Simulation summary

Substitutional Li on the Pd site (LiPd) (8-fold site) in orthorhombic CaPd3Sb4Sr2 in C222 (substituted fraction x = 1/9) was studied in MACE-MPA-0 (machine-learned potential), where its substitution energy E_sub equals -0.2 eV. Within rev-vdW-DF2, substitutional Hf on the Nb site (HfNb) (next to 3 S and 3 Se) in trigonal Li2Nb2SSe3 in P3m1 (substituted fraction x = 1/8) (remark: doubtful: it includes the strain energy of another functional's geometry) is found to have a substitution energy E_sub of -0.8 eV. Within mBEEF, In substituting for Ge in K3H2GeNO3 in P-1 (1 in 4) (remark: doubtful: it includes the strain energy of another functional's geometry) is found to have a substitution energy E_sub of 3.9 eV. Cd substituting for Ag (2-fold site) in AgSbS2 in P-1 (1 in 8) was studied in DFT-PBEsol, where its substitution energy E_sub equals 0.1 eV. Substitutional Cd on the Ag site (CdAg) (site 2 of 2) in monoclinic AgO2Pt in P2/m (substituted fraction x = 1/6) was studied in AM05 (remark: doubtful: it includes the strain energy of another functional's geometry), where its substitution energy E_sub equals -0.6 eV. Within r²SCAN+SOC, substitutional Mo on the W site (MoW) in trigonal HW in P-3m1 (substituted fraction x = 1/18) (remark: doubtful: it includes the strain energy of another functional's geometry) is found to have a substitution energy E_sub of -0.4 eV. Substitutional Ga on the Al site (GaAl) in monoclinic AlPd3Pt4 in C2/m (substituted fraction x = 1/4) was studied in optB88-vdW (remark: doubtful: it includes the strain energy of another functional's geometry), where its substitution energy E_sub equals 1.1 eV. Within DFT-PBEsol, substitutional Pb on the In site (PbIn) (site 1 of 2) in monoclinic InN3ScY in C2 (substituted fraction x = 1/6) is found to have a substitution energy E_sub of 2.1 eV.